Ga₂MnS₃Te (#1), Ti dopant on a Ga site (Ti_Ga) (site 1 of 2), 1 out of 10 | DFT-r2SCAN | lattice parameter a 5.548 Å | lattice parameter b 5.740 Å | c-axis length 6.550 Å | average distance from the dopant site to its 4 nearest neighbors 2.432 Å | atomic volume change ΔΩ/Ω0 0.705 %
intermetallic La₆FeSn₂ (#225), tin-119 Mössbauer spectra | DFT-r2SCAN | Sn Mössbauer isomer shift with respect to CaSnO₃ or SnO₂ 1.78 mm/s | Sn quadrupole splitting 0.00 mm/s
intermetallic RhMn₃Ag₂ (#38) | PET-OMat-S (machine-learned potential) (remark: not the ground state) | cell volume per atom 16 Å3/atom
V₂Cu₄RbCsS₈ (#6) | optB88-vdW (remark: doubtful) | me* 3.44 m0
Zr2GaAl3 (R-3m) | DFT-r2SCAN | Al 3p orbital occupancy per atom 2.2 | aluminum 3p band centre (filled states only, Fermi level at zero) -3.90 eV
Hg₂Mg₂SSe₃ (#160), uniaxial [1-100] strain of -1.5% | DFT-r2SCAN | calculated E_gap 0.4 eV
(100)-oriented cadmium orthogermanate surface (#62) | DFT-r2SCAN | surface energy σ 0.6 J/m²
Mg₂Ni₃Si₅ (magnesium nickel silicide) (#36) | DFT-r2SCAN | first-neighbor distance r(Ni–Si) 2.26 Å | first-neighbor distance r(Mg–Ni) 2.50 Å
YNiSi (yttrium nickel silicide) (#62) | DFT-r2SCAN | mean E_vac for a set of vacancies 1.90 eV
intermetallic SrPb (#63) | DFT-r2SCAN | C11 62.7 GPa | C12 14.8 GPa | C13 19.6 GPa | C22 59.1 GPa | C23 17.8 GPa | C33 57.1 GPa
NbNi₇As₂ (niobium nickel arsenide) (#139) | DFT-r2SCAN | imaginary part of the dielectric constant due to interband transitions at 3 eV 15 | imaginary part of the dielectric constant due to interband transitions at 5 eV 6.8
Pd₅GaP (palladium gallium phosphide) (#123), (100) face, top layer Pd₃P, then Pd₂Ga | DFT-r2SCAN | E_vac − EF 5.0 eV
Ca2Ta2O7 (Cmcm) | DFT-r2SCAN | G 75.3 GPa | tensile modulus 193 GPa | Poisson's ratio ν 0.29 | theoretical density 6.26 g cm⁻³ | bulk modulus of elasticity 147 GPa | universal anisotropic index 0.72
TiCuGdLaO₆ (#1) | r2SCAN+U (remark: the magnetic order is undecided) | magnetic moment 0.7 μ_B/atom
α-aluminium oxide (#167), Si dopant on an Al site next to a Ga dopant on an Al site (Si_Al–Ga_Al) | DFT-HSE06 | metastable trap level Et − Ev (+1/0) 7.24 eV | metastable trap depth Ec − Et (+1/0) 0.87 eV | metastable trap level Et − Ev (0/-1) 6.69 eV | metastable trap depth Ec − Et (0/-1) 1.41 eV | metastable trap level Et − Ev (-1/-2) 7.79 eV | metastable trap depth Ec − Et (-1/-2) 0.32 eV
Zn4S2SeTe (P3m1) | DFT (LDA) (remark: doubtful: the gap is so narrow that the bands may be crossed or inverted) | calculated minimum direct band gap 0.131 eV
AgAu2F12 (P-1) | r2SCAN+rVV10 | heat capacity per unit mass at constant volume and 298 K 0.419 kJ/(kg K)
intermetallic Co₄PdNi (#187) | MACE-MPA-0 (machine-learned potential) | formation enthalpy 0.1 eV/atom
MgInB₄ (magnesium indium boride) (#191) | DFT-HSE06 (remark: doubtful: it includes the strain energy of another functional's geometry) | formation enthalpy 0.2 eV/atom
Ba₂SiSe₃S (#11) | r2SCAN + spin-orbit coupling | valence-band spin splitting 0.00 meV | VB spin-splitting coefficient α 0.00 eV Å | spin splitting ΔCB 0.00 meV | CB spin-splitting coefficient α 0.00 eV Å
intermetallic FeNi₄Rh (#38) | DFT-r2SCAN | C44 78.7 GPa | C55 76.7 GPa | C66 68.7 GPa
intermetallic Sc₃Au₂Cu (#123) | SevenNet-0 (machine-learned potential) | cell volume per atom 19 Å3/atom
intermetallic BaMgGaAl₂ (#44) | DFT-r2SCAN | C_abs/V of a small sphere in water (400–700 nm) 13 μm²/μm³ | C_abs/V of a small sphere in water (700–1350 nm) 5.5 μm²/μm³
Lu₂AlSi₂ (lutetium aluminum silicide) (#71) | DFT-PBEsol | lowest zone-centre optic mode frequency (negative when imaginary) 99.30 cm^-1